First-principles data

crystal  method  CBM effective mass [m_0]
rutile GeO2  r2SCAN, without spin-orbit coupling, over all directions  0.28